Simulation summary

| crystal | symmetry | case | theory | remark | result |
|---|---|---|---|---|---|
| LaRhPdSnSb | P4/nmm | - | r2SCAN | - | average Bader volume of La 22.9 Å³; average Bader volume of Rh 22.6 Å³; average Bader volume of Pd 20.6 Å³; average Bader volume of Sn 21.1 Å³; average Bader volume of Sb 24.1 Å³ |
| Ge5Te6 | R-3m, rhombohedral | - | r2SCAN+rVV10 | - | pressure coefficient dω/dp of the highest optical phonon 1.7 cm-1/GPa; γ_i of the highest-frequency mode 0.32; lowest mode Grüneisen constant from 50 cm-1 upwards 0.32; bulk modulus 38 GPa |
| SrGeO3 | P-1, triclinic | interstitial H atom (H_i), at the allowed chemical potentials that minimize its formation energy | r2SCAN with HSE06 band edges | further charges may be stable | formation energy with the Fermi level at midgap 0.30 eV |
| K3La2SmTe6 | C2/m, monoclinic | - | r2SCAN+rVV10 | 4f levels left out | convex hull distance ΔE_hull 2 meV atom⁻¹; ρ 4.83 g/cc; formation energy with SOC -1.706 eV atom⁻¹ |
| amorphous InGaZnO4 | - | Pb on Ga's site, mean over sites | r2SCAN | the same calculation in HSE06 failed its lab check; a learned potential made the glass | (+/0) defect level above the top of the valence band 1.22 eV; (0/-) defect level above the top of the valence band 0.92 eV; (+/-) defect level above the top of the valence band 1.07 eV |
| Nb2CSeTe | Cm, monoclinic | - | HSE06+D3(BJ) | - | DOS within ~0.4 eV of E_F 0.164 states/eV per atom |
| GdI3·9H2O | Pmmn, orthorhombic | - | r2SCAN+rVV10 | - | enthalpy of formation -1.2 eV atom⁻¹ |
| La3Ir3Ga8 | Immm | - | r2SCAN | - | Ga 4s orbital occupancy per atom 1.0; E_F-referenced center of mass of the occupied Ga 4s partial DOS -6.72 eV; Ga 4p orbital occupancy per atom 2.1; E_F-referenced center of mass of the occupied Ga 4p partial DOS -3.27 eV |